First-principles data

| compound | symmetry | method | energy above this phase of the lowest-lying other polymorph found by crystal structure prediction (both optimised with a machine-learned force field) [meV per atom] |
|---|---|---|---|
| Mn4P2Zr | P42/mnm | a learned potential | 130 |
| Y3BO6 | Cmc21 | a learned potential | 7 |